First-principles data

compound	symmetry	system	theory	remark	result	measured
hexagonal Y2PtAs2	P63mc, no. 186	-	DFT (r2SCAN)	-	unscreened Drude plasma energy 1.88 eV; first (lowest) plasmon energy 16.37 eV; solar absorptance α_s (opaque) 57 %; T_lum (film thickness 10 nm) 38 %; hyperbolic bandwidth 0.00 eV; avg. Im ε_inter for λ from 800 to 2500 nm 11	-
Ac2Lu2Te5S	Cm	-	DFT (r2SCAN)	-	min. optical phonon freq. at Γ (imag. as negative) 40.36 1/cm	-
alpha-GaN	-	Li atom occupying a Ga lattice site, in the growth environment that most promotes this defect	r²SCAN with HSE06 band edges	further charges may be stable	defect formation energy at mid-gap 3.15 eV	-
monoclinic Sc2Nb	C2/m, no. 12	-	DFT (r2SCAN)	-	elastic modulus c11 138 GPa; elastic modulus c12 38.8 GPa; elastic modulus c13 57.7 GPa; elastic modulus c22 152 GPa; elastic modulus c23 46.7 GPa; elastic modulus c33 158 GPa	-
monoclinic Rb2Os3O5Cl7	C2/c, no. 15	-	DFT (r2SCAN)	-	O-site μ_spin magnitude (incl. SOC) 0.12 μ_B	-
CsCl-type ScIr	-	-	hybrid DFT (HSE06)	-	lattice parameter a 3.205 angstrom	a = 3.205 Å (CsCl type)
tetragonal Y2MgPd	P4/mmm, no. 123	-	DFT (r2SCAN)	-	d_NN(Y–Pd) 3.04 angstrom; d_NN(Y–Mg) 3.31 angstrom	-
rhombohedral SrGa2O(BO3)2	R32, no. 155	hole carriers	HSE06 + SOC	The holes are so heavy that they may hop rather than move in bands, which the calculation assumes	thermoelectric power at 600 K and a carrier density of 1e+18 cm⁻³ 843 uV/K; thermoelectric power at 600 K and a carrier density of 1e+19 cm⁻³ 644 uV/K; thermoelectric power at 600 K and a carrier density of 1e+20 cm⁻³ 446 uV/K; thermoelectric power at 600 K and a carrier density of 1e+21 cm⁻³ 245 uV/K	-
melt-quenched amorphous Si40N40O20	-	N vacancy	hybrid DFT (HSE06)	this method missed its lab check in oxides; a learned potential made the glass; only 2 of 12 sites gave a value	std. dev. over sites, vertical level vs. VBM, +1 → +2 0.32 eV	-
orthorhombic GeTa3C3Sn	Amm2, no. 38	-	BEEF-vdW	-	atomic volume 17.3 Å3/atom	-
orthorhombic In2SnMoO8	Cmmm, no. 65	-	DFT (r2SCAN)	-	principal EFG component V_zz at the Mo site 8.77 ×10²¹ V/m²; quadrupole asymmetry parameter for molybdenum 0.40; modulus of the molybdenum nuclear quadrupole coupling e²Qq/h 4.67 MHz; highest zero-field quadrupole resonance frequency of the Mo nuclei 1.36 MHz	-
3R-Ta2CS2	R-3m	-	DFT (r2SCAN)	-	lowest of the three principal plasma energies 1.71 eV; ω_p,mid/ω_p,max (principal values) 1; solar absorptance of a flat surface 51 %; visible light transmittance of a film 10 nm thick 57 %; −ε′/ε″ (633 nm) 0.00; reflectance at 633 nm 24 %	-
tetragonal Pd5Au	P4/mmm, no. 123	-	DFT (PBEsol)	-	elastic stiffness c33 232.4 GPa; elastic stiffness c44 78.16 GPa; VRH Poisson's ratio 0.383; isotropic aggregate V_P 4.454 km/s; shear sound speed (polycrystalline) 1.938 km/s; Debye temperature derived from elastic moduli 264.7 K	-
hexagonal PrPdCd	P-62m, no. 189	-	DFT (r2SCAN)	-	unscreened Drude plasma energy 3.39 eV; smallest principal value of unscreened ħω_p 2.94 eV; first (lowest) plasmon energy 10.47 eV; −ε′/ε″ (633 nm) 0.23; solar absorptance α_s (opaque) 40 %; T_lum (film thickness 10 nm) 32 %	-
tetragonal Mg2FeRh3	P4/mmm, no. 123	-	DFT (r2SCAN)	-	shear modulus G 80.4 GPa; modulus of elasticity in tension 205 GPa; transverse contraction ratio 0.27; density 8.02 g cm⁻³; inverse volume compressibility 149 GPa; Ranganathan–Ostoja-Starzewski anisotropy index 0.19	-
Ag2CdSiTe2Se2	Fmm2	-	r²SCAN+rVV10	-	shear modulus G 13.3 GPa; modulus of elasticity in tension 36.6 GPa; transverse contraction ratio 0.38; density 5.69 g cm⁻³; inverse volume compressibility 51.2 GPa; Ranganathan–Ostoja-Starzewski anisotropy index 0.68	-
ZrFeCo	Imma	-	r²SCAN + SOC	-	μ₀M_spin 0.75 T	-
monoclinic Bi7Ta3O18	C2/m, no. 12	-	DFT (r2SCAN)	-	average QTAIM atomic volume of Bi 18.7 Å^3; average QTAIM atomic volume of Ta 9.1 Å^3; average QTAIM atomic volume of O 13.9 Å^3	-
chalcopyrite MgSnAs2	-	-	HSE06 + SOC	-	intrinsic Seebeck coefficient along the a axis at 900 K -477 uV/K; undoped thermopower at 900 K with ∇T along c -458 uV/K	-
CuInGaO4	R3m	-	DFT (r2SCAN)	-	total magnetic moment per atom 0.15 μ_B/atom	-
FeRu3Al4	I4/mmm	-	DFT (r2SCAN)	-	elastic modulus c11 370 GPa; elastic modulus c12 79.6 GPa; elastic modulus c13 129 GPa; elastic modulus c33 338 GPa; elastic modulus c44 101 GPa; elastic modulus c66 92.2 GPa	-
orthorhombic ZrSeS	Pmn21, no. 31	-	r²SCAN+rVV10 shifted to the HSE06 gap	-	refractive index n along [100] at λ = 589 nm 4.41; refractive index n along [010] at λ = 589 nm 4.43; refractive index at 589 nm for light polarized along c 3.19	-
rhombohedral Mg3WO6	R-3, no. 148	-	r²SCAN+U, of the electrons alone, at long wavelengths	-	Δn 0.028; n 1.936	-
orthorhombic RuI3Cl	Cmcm, no. 63	-	r²SCAN+rVV10	-	modulus of the chlorine nuclear quadrupole coupling e²Qq/h 33.1 MHz; highest zero-field quadrupole resonance frequency of the Cl nuclei 16.5 MHz	-
tetragonal LiCd2GaS4	I-4, no. 82	at the lattice parameters of LiCd2GaSe4	MGGAC	-	computed direct gap E_g,dir 2.591 eV	-
Y3Ag4Al2	C2/m	-	DFT (r2SCAN)	-	yttrium 4d density of states at the Fermi energy per eV per yttrium atom 0.89; silver 4d density of states at the Fermi energy per eV per silver atom 0.065; aluminum 3p density of states at the Fermi energy per eV per aluminum atom 0.69	-
Ho5Ru19P12	P-62m	-	DFT (r2SCAN)	metallic, and in good metals electrons carry most of the heat	Pugh ratio (K/G) 2.39; speed of longitudinal sound waves 6.00 km/s; shear wave velocity 3.11 km/s; average sound velocity 3.48 km/s; Debye characteristic temperature 423 K; amorphous limit of the lattice thermal conductivity 1.1 W m⁻¹ K⁻¹	-
triclinic C7H9Cl3GaN	P-1, no. 2	-	r²SCAN+rVV10	-	principal EFG component V_zz at the N site -3.53 ×10²¹ V/m²; quadrupole asymmetry parameter for nitrogen 0.27; modulus of the nitrogen nuclear quadrupole coupling e²Qq/h 1.74 MHz; highest zero-field quadrupole resonance frequency of the N nuclei 1.42 MHz; principal EFG component V_zz at the Ga site -1.02 ×10²¹ V/m²; quadrupole asymmetry parameter for gallium 0.35	-
Sr2ZnSbP	Cmc21	-	r²SCAN+rVV10	-	number of 3d electrons per zinc atom in filled states 10; zinc 3d band centre (filled states only, valence band top at zero) -7.49 eV; number of 5s electrons per antimony atom in filled states 1.8; antimony 5s band centre (filled states only, valence band top at zero) -9.19 eV; number of 5p electrons per antimony atom in filled states 4.8; antimony 5p band centre (filled states only, valence band top at zero) -2.10 eV	-
trigonal AgPtPuO6	P-31c, no. 163	-	DFT (r2SCAN)	-	principal EFG component V_zz at the Ag site -3.16 ×10²¹ V/m²; quadrupole asymmetry parameter for silver 0.02; principal EFG component V_zz at the O site 9.58 ×10²¹ V/m²; quadrupole asymmetry parameter for oxygen 0.93; modulus of the oxygen nuclear quadrupole coupling e²Qq/h 5.93 MHz; highest zero-field quadrupole resonance frequency of the O nuclei 1.58 MHz	-
orthorhombic AgCuHgGeS4	Ama2, no. 40	-	hybrid DFT (HSE06)	doubtful: it includes the strain energy of another functional's geometry	formation enthalpy -0.21 eV/atom	-
Mg6SnO8	Fm-3m	N on O's site, site 24e at 0.24 0 0	r²SCAN with HSE06 band edges	The perfect crystal gains by a distortion that a defect or a carrier set off in another calculation, so it is probably unstable at 0 K, and these numbers are for the undistorted form	zero-phonon line (ZPL) for electron capture at q = 0 3.10 eV	-